| Crystal | Symmetry | System | Functional | Remark | Result | measured |
|---|---|---|---|---|---|---|
| Ag6PtF12 | R-3 | - | r²SCAN | - | bulk modulus B_0 63 GPa | - |
| Rb2NiBr4Cl2 | I4/mmm | - | r2SCAN+U+rVV10 | - | mean Bader charge on rubidium atoms 0.86 e; mean Bader charge on nickel atoms 1.00 e; mean Bader charge on bromine atoms -0.40 e; mean Bader charge on chlorine atoms -0.57 e | - |
| TlCuSc2S4 | Cmcm | - | r2SCAN shifted to the HSE06 gap | - | static refractive index n(0) 2.83; clamped-ion dielectric permittivity ε(∞) 8.02; refractive index at a wavelength of 589 nm 3.14; zero-frequency electronic birefringence Δn(0) 0.090; birefringence (λ = 589 nm) 0.230; direct-transition absorption onset at α = 1 × 10⁴ cm⁻¹ 1.83 eV | - |
| SrCaCo8Sn4 | I422 | - | r²SCAN | - | E_f -0.08 eV atom⁻¹ | - |
| VRhZn | P4/nmm | - | LDA (VWN) | doubtful: the average over energy may be far from the value at the Fermi level itself, and can even change the other way | D(E) averaged from about 0.2 eV below to about 0.2 eV above E_F 0.684 states/eV per atom | - |
| Ba2AlGe | Amm2 | - | r²SCAN | - | interband ε_2 at 0.5 eV 6.6; interband ε_2 at 0.75 eV 11; interband ε_2 at 1 eV 13; interband ε_2 at 1.25 eV 14; interband ε_2 at 1.5 eV 14; interband ε_2 at 2 eV 13 | - |
| Zr2TiNi2Pd2As4 | Pm | - | r²SCAN | - | shear modulus G 63.3 GPa; E-modulus 165 GPa; Poisson's ratio σ 0.30; crystallographic density D_x 7.85 g/cm³; bulk modulus 140 GPa; A^U 0.20 | - |
| Ni2CoTeO6 | R3 | - | r2SCAN+U | - | electron density-of-states effective mass 0.40 m0; effective density of states in the conduction band at 300 K 6.4e+18 cm^-3; energy difference from the first conduction band to the next with the same spin 0.96 eV; m_h* 6.2 m0; effective hole mass for density of states calculations 19 m0; effective DOS N_v (T = 300 K) 2.1e+21 cm^-3 | - |
| BaFeSi4O10 | P4/nmm | - | r2SCAN+U shifted to the HSE06 gap | - | static refractive index n(0) 1.62; clamped-ion dielectric permittivity ε(∞) 2.62; refractive index at a wavelength of 589 nm 1.63; zero-frequency electronic birefringence Δn(0) 0.015; birefringence (λ = 589 nm) 0.017; Abbe number (ν_d) 54 | BaFeSi4O10 (gillespite, P4/ncc): refractive index = 1.621 (at 589 nm, in the basal plane), size of the birefringence = 0.002 (single crystal, at 589 nm) |
| gallium phosphite (Ga2(HPO3)3) | P63/m | 300 K | r²SCAN | - | median group velocity of heat-carrying phonons along the direction of highest thermal conductivity 2.8 km s⁻¹; median τ_ph (heat carriers, highest-κ direction) 8.8 ps | - |
| Ba2MgP2 | Pnma | - | r²SCAN | - | net magnetic moment μ 0.00 μB/atom | - |
| Ta5Ni | P4/mmm | - | MACE-MPA-0 (machine-learned potential) | - | bulk modulus B_0 204 GPa | - |
| MnV2SbO8 | Cmmm | - | r2SCAN+U | - | b-axis hole mass m_h,b 0.28 m0; hole effective mass along c 0.69 m0 | - |
| Sc6ZnAl5 | Cmmm | - | r²SCAN | metallic, and in good metals electrons carry most of the heat | bulk-to-shear modulus ratio 1.76; longitudinal speed of sound 6.51 km s⁻¹; speed of sound (transverse waves) 3.70 km s⁻¹; average speed of sound 4.11 km s⁻¹; Debye temperature T_D 458 K; amorphous limit of the lattice thermal conductivity 1.1 W/m-K | - |
| Sr2Fe2OS2F2 | I4/mmm | - | r²SCAN | without LO-TO splitting | highest-frequency Γ mode without LO–TO splitting 474 cm⁻¹ | - |
| TmCu2Ge2 | I4/mmm | - | r²SCAN | - | interband ε_2 at 3 eV 13; interband ε_2 at 5 eV 10 | - |